Co₃Ti (100) in I4/mmm, 3.6 Å thin film
functional: PBEsol
surface energy σ: 2.64 J/m2

HgCd₄Te₅ (010) in Cm, 9.2 Å thin film
functional: WC
remark: doubtful: it includes the strain energy of another functional's geometry
surface energy σ: 0.27 J/m2